DFT results

Compound & Symmetry & Functional & Result \\
\hline
orthorhombic Cr$_3$FeCo$_4$ intermetallic & No. 25 & r2SCAN & cell volume (8 atoms) 82.58 Å³ \\
trigonal Si$_5$C$_3$Ge$_2$ & No. 156 & PET-MAD-S 1.6 (machine-learned potential) & volume of the conventional unit cell 138.6 Å³; number of atoms in the cell 10 \\
C16H16N2O5S & P-1 & r2SCAN+rVV10 & cell volume 747.2 Å³; number of atoms in the cell 80 \\
tetragonal calcium tin oxide (Ca$_2$SnO$_4$) & No. 139 & PET-OMat-S (machine-learned potential) & cell volume (Z = 2) 198.7 Å³ \\
triclinic C$_{16}$H$_{11}$ClO & No. 1 & rVV10 & unit-cell volume 287.2 Å³; number of atoms in the cell 29; volume per atom 9.903 Å³ \\
Ruddlesden-Popper TiSr$_2$O$_4$ & - & HSE06 & conventional cell volume 189.0 Å³; number of formula units Z 2 \\
SrZn2Sb2 & P-3m1 & MACE-MPA-0 (machine-learned potential) & volume of the conventional unit cell 139.7 Å³; number of formula units Z 1 \\
MgZrPt6 & P4/mmm & r2SCAN & volume of the unit cell (8 atoms) 125.5 Å³; volume per atom 15.69 Å³ \\
tetragonal Mg$_4$K$_2$SiAs$_2$ & No. 139 & r2SCAN & conventional cell volume (Z = 2) 445.9 Å³ \\
tetragonal NbV$_2$Sn intermetallic & No. 131 & r2SCAN+rVV10 & unit cell volume (Z = 2) 133.4 Å³ \\
rhombohedral Au$_2$PdSn$_3$ intermetallic & No. 167 & SevenNet-0 (machine-learned potential) & cell volume (hexagonal axes, 36 atoms) 820.6 Å³; volume per atom 22.79 Å³ \\
orthorhombic lithium antimonide (LiSb$_2$) & No. 63 & PET-OMat-S (machine-learned potential) & unit cell volume 296.3 Å³; number of formula units Z 4 \\